Q: What does DFT-r2SCAN give for CaAsO3 [P-1, no. 2]?
A: The pressure coefficient of the band gap dE_g/dP is 17.5 meV/GPa, the calculated band-gap deformation potential dE_g/d ln V is -0.98 eV, the calculated derivative of the smallest direct gap with respect to ln V is -1.13 eV and the bulk modulus is 55.7 GPa.

Task: estimate the DFT-r2SCAN result for Ba3CaGe2O8 [P-3m1, no. 164].
Answer: pressure coefficient of the band gap dE_g/dP 74.3 meV/GPa, calculated band-gap deformation potential dE_g/d ln V -6.16 eV, calculated derivative of the smallest direct gap with respect to ln V -5.78 eV and bulk modulus 82.9 GPa

Q: What does DFT-r2SCAN give for Tb2Ti2O5S2 [I4/mmm, no. 139] (remark: 4f levels left out)?
A: The pressure coefficient of the band gap dE_g/dP is 0.7 meV/GPa, the calculated band-gap deformation potential dE_g/d ln V is -0.10 eV, the calculated derivative of the smallest direct gap with respect to ln V is -0.10 eV and the bulk modulus is 143 GPa.

Q: What does r²SCAN+U give for Nd2CoPtO6 [P21/c] (remark: 4f levels left out; 4f moments left out)?
A: The pressure coefficient of the band gap dE_g/dP is 6.8 meV/GPa, the calculated band-gap deformation potential dE_g/d ln V is -1.23 eV, the calculated derivative of the smallest direct gap with respect to ln V is -2.54 eV, the slope of ln(magnetic moment) vs. ln(volume) is 0.08 and the bulk modulus is 180 GPa.

Q: What does r²SCAN+U give for Na2Co5Mo4O16Cl4 [P-1, no. 2]?
A: The pressure coefficient of the band gap dE_g/dP is -28.5 meV/GPa, the calculated band-gap deformation potential dE_g/d ln V is 1.82 eV, the calculated derivative of the smallest direct gap with respect to ln V is 1.72 eV, the slope of ln(magnetic moment) vs. ln(volume) is 0.02 and the bulk modulus is 63.9 GPa.

Q: What does r²SCAN+rVV10 give for InGeAsS [P3m1, no. 156]?
A: The pressure coefficient of the band gap dE_g/dP is -98.9 meV/GPa, the calculated band-gap deformation potential dE_g/d ln V is 2.51 eV, the calculated derivative of the smallest direct gap with respect to ln V is 1.95 eV and the bulk modulus is 25.4 GPa.

Q: What does r²SCAN+rVV10 give for C4H10Cu2I2N2 [C2/c, no. 15]?
A: The pressure coefficient of the band gap dE_g/dP is -4.9 meV/GPa, the calculated band-gap deformation potential dE_g/d ln V is 0.07 eV, the calculated derivative of the smallest direct gap with respect to ln V is 0.07 eV and the bulk modulus is 13.9 GPa.

Q: What does DFT-r2SCAN give for NaCuC2 [P4/mmm, no. 123]?
A: The pressure coefficient of the band gap dE_g/dP is -119 meV/GPa, the calculated band-gap deformation potential dE_g/d ln V is 3.44 eV, the calculated derivative of the smallest direct gap with respect to ln V is 2.17 eV and the bulk modulus is 28.8 GPa.

Task: estimate the DFT-r2SCAN result for Hf2Pd2InSb [I-42d, no. 122].
Answer: pressure coefficient of the band gap dE_g/dP 5.6 meV/GPa, calculated band-gap deformation potential dE_g/d ln V -0.74 eV, calculated derivative of the smallest direct gap with respect to ln V -0.74 eV and bulk modulus 131 GPa

Task: estimate the DFT-r2SCAN result for KCdAu3(CN)6 [P312, no. 149].
Answer: pressure coefficient of the band gap dE_g/dP -424 meV/GPa, calculated band-gap deformation potential dE_g/d ln V 6.17 eV, calculated derivative of the smallest direct gap with respect to ln V 6.17 eV and bulk modulus 14.6 GPa

Task: estimate the DFT-r2SCAN result for SrRhAsO6 [P312, no. 149].
Answer: pressure coefficient of the band gap dE_g/dP 2.8 meV/GPa, calculated band-gap deformation potential dE_g/d ln V -0.29 eV, calculated derivative of the smallest direct gap with respect to ln V -0.29 eV, slope of ln(magnetic moment) vs. ln(volume) 0.09 and bulk modulus 104 GPa

Q: What does r²SCAN+rVV10 give for Mg(BF4)2 [C2/m]?
A: The pressure coefficient of the band gap dE_g/dP is 143 meV/GPa, the calculated band-gap deformation potential dE_g/d ln V is -2.25 eV, the calculated derivative of the smallest direct gap with respect to ln V is -2.25 eV and the bulk modulus is 15.7 GPa.

Task: estimate the DFT-r2SCAN result for KSrB5O9 [P2_1/c, no. 14].
Answer: pressure coefficient of the band gap dE_g/dP 142 meV/GPa, calculated band-gap deformation potential dE_g/d ln V -6.36 eV, calculated derivative of the smallest direct gap with respect to ln V -6.68 eV and bulk modulus 44.8 GPa

Q: What does DFT-r2SCAN give for SrYCu2O5 [P4/mmm, no. 123]?
A: The pressure coefficient of the band gap dE_g/dP is -5.4 meV/GPa, the calculated band-gap deformation potential dE_g/d ln V is 0.76 eV, the calculated derivative of the smallest direct gap with respect to ln V is -0.67 eV, the slope of ln(magnetic moment) vs. ln(volume) is 0.72 and the bulk modulus is 141 GPa.

Task: estimate the r²SCAN+rVV10 result for YAlSe3 [Pm, no. 6].
Answer: pressure coefficient of the band gap dE_g/dP -63.8 meV/GPa, calculated band-gap deformation potential dE_g/d ln V 2.00 eV, calculated derivative of the smallest direct gap with respect to ln V 1.64 eV and bulk modulus 31.3 GPa

Q: What does r²SCAN+rVV10 give for Tl2ZnGeTe4 [I-42m, no. 121]?
A: The pressure coefficient of the band gap dE_g/dP is -186 meV/GPa, the calculated band-gap deformation potential dE_g/d ln V is 5.31 eV, the calculated derivative of the smallest direct gap with respect to ln V is 4.47 eV and the bulk modulus is 28.5 GPa.